{"formula": "Nb2LaBaO3N3", "sg": "R3, no. 146", "xc": "MPB, on r2SCAN with the gap of HSE06", "minimum waveguide pitch (two guides, λ = 633 nm) [nm]": 391}